With r2SCAN+rVV10, we obtain for AgTaNbS4 in P3m1 a rigidity modulus of 31.7 GPa, a modulus of elasticity of 82.1 GPa, a Poisson's ratio of 0.30, a calculated density of 6.46 g/cm3, a bulk modulus under hydrostatic loading of 63.1 GPa and an A^U of 4.7.
Calculations on kesterite CZTSe with r²SCAN yield an energy above the ground-state hull of 6 meV per atom, an energy of cohesion of 3.30 eV per atom, a calculated density of 5.63 g/cm3 and an E_form (SOC) of -0.472 eV per atom. In the lab, it shows a density of 5.657 g/cm³ (tetragonal, single crystal, grown by chemical transport, X-ray density) and a formation enthalpy of -391.91 kJ/mol (298 K, calorimetry from elements).
Calculations on La2ThS5 in Pnma with r²SCAN yield an ε(0) of 20.0.
Calculations on Cd6HgTe7 in R3m with SCAN (remark: doubtful: it includes the strain energy of another functional's geometry) yield an E_form of -0.43 eV per atom.